According to r2SCAN meta-GGA, Ag2O3 (space group Fdd2) (+2% biaxial strain in the (100) plane) has a maximum first-shell Ag–neighbour separation r_max of 2.052 angstrom and a perpendicular strain ε_⊥ along the (100) normal of -1.463 %.